With HSE06, we obtain for Zr4AlC2As in P-6m2 a conventional cell volume of 134.0 Å³ and a number of atoms in the cell of 8. With r²SCAN, we obtain for CaLuPt2 in Fm-3m a conventional cell volume (Z = 4) of 320.3 Å³. Calculations on BaRh2Ge2 in I4/mmm with r²SCAN yield a conventional cell volume (10 atoms) of 214.0 Å³ and a volume per atom of 21.40 Å³. Calculations on CaMg3Ge8O20 in Pm with rigid-ion Morse (force field) yield a conventional cell volume (32 atoms) of 338.0 Å³.